Calculated properties

CsCu3S2 [C2/m, No. 12] / PET-OMat-S (machine-learned potential) / cell volume V (24 atoms) 476.3 Å³ / volume per atom 19.85 Å³
BiCu3O6 [Cmmm, No. 65] / r²SCAN / cell volume V (Z = 2) 223.8 Å³ / volume per atom 11.19 Å³
NiAs-type vanadium(II) sulfide / vdW-DF2 / unit cell volume (4 atoms) 58.78 Å³
Pd5Al3 [Pbam, No. 55] / r²SCAN / cell volume 228.5 Å³ / number of formula units Z 2
Sc2IF5 [Cmmm, No. 65] / r²SCAN / unit-cell volume (Z = 4) 694.4 Å³
C24H26N2O18 [P-1, No. 2] / r2SCAN+rVV10 / unit cell volume (70 atoms) 608.3 Å³ / volume per atom 8.690 Å³
Ge4Se3S [Pm, No. 6] / r2SCAN+rVV10 / conventional cell volume 184.2 Å³ / number of atoms in the cell 8
Zn2SnSiAs4 [I-4, No. 82] / HSE / unit cell volume (16 atoms) 376.5 Å³
Cd2SnPbGe2P2As2 [P1, No. 1] / GGA-PBEsol / volume of the unit cell (Z = 1) 238.9 Å³
manganese(II) selenide (MnSe) [Cmcm, No. 63] / GGA-PBEsol (remark: not the ground state; doubtful: it relaxed to a cell whose proportions differ from the given one's by over 8%) / unit-cell volume 139.6 Å³ / number of atoms in the cell 8
Ta2NbGaN [Cmc2_1, No. 36] / HSE / volume of the conventional unit cell 285.4 Å³ / number of formula units Z 4
Cs2RbKF4 [P2/m, No. 10] / r2SCAN+D3(BJ) / unit cell volume (8 atoms) 186.8 Å³ / volume per atom 23.35 Å³
V5Cu [P4/mmm, No. 123] / r²SCAN / volume of the unit cell (6 atoms) 78.13 Å³
TlAuS3 [C2/c, No. 15] / r2SCAN+rVV10 / unit cell volume (Z = 4) 494.2 Å³
Sc8OSe4S3 [R-3m, No. 166] / r²SCAN / unit cell volume (hexagonal axes, Z = 3) 871.7 Å³ / volume per atom 18.16 Å³
Cd4ZnO5 [I4, No. 79] / GGA-PBEsol / cell volume V 248.5 Å³ / number of atoms in the cell 20